First-principles data

We ran r2SCAN+U on Sr$_{2}$CoTcO$_{6}$ in P$\bar{1}$ (remark: Some of its fitted couplings may be false, so none of these values can be relied on) and found that its average on-site plus induced spin moment μ$_{s}$ per Co is 3 μB and its average on-site plus induced spin moment μ$_{s}$ per Tc is 1 μB.